crystal & theory & remark & DFT-RPBE N2 dissociation barrier relative to the adsorbed molecule [eV] & E_ads(dissociated N2, adjacent fragments, RPBE) [eV] \\
\hline
cubic Ti2C (100) & RPBE & on (100), next to Ti & 0.22 & -6.07 \\